Computed values

formula & symmetry & method & result \\
\hline
epsilon-Fe2N-type W2C & - & PBEsol & cell volume V (Z = 3) 111.3 Å³ \\
YLu3Sc4In4O2 & Amm2 & SevenNet-0 (machine-learned potential) & cell volume V (Z = 2) 630.2 Å³ \\
MnFe5Pt2 & P-4m2 & r²SCAN & cell volume V (Z = 1) 106.7 Å³ \\
Sc3PbSe4 & Pm-3m & PET-OMAD-S (machine-learned potential) & cell volume V 176.1 Å³; number of formula units Z 1; volume per atom 22.02 Å³ \\